Simulation summary

## Rh7Zn (space group Fm-3m, No. 225)
PBEsol results
formation energy: -0.08 eV/atom

## SrCaNBr (space group R3m, No. 160)
r2SCAN results
formation energy: -1.56 eV/atom

## ZrPtAuZn (space group F-43m, No. 216)
r2SCAN results
formation energy: -0.69 eV/atom

## Lu6Te2S (space group P21/c, No. 14)
r2SCAN results
formation energy: -1.00 eV/atom

## Mn3Co4Al (space group I4/mmm, No. 139)
r²SCAN+rVV10 results
formation energy: -0.24 eV/atom

## TaAu3 (space group P4/mmm)
r2SCAN results
formation energy: -0.07 eV/atom

## LaBN2 (space group R-3c)
r2SCAN results
formation energy: -1.55 eV/atom

## Lu2VO5 (space group Cmcm, No. 63)
r²SCAN+U results
formation energy: -3.30 eV/atom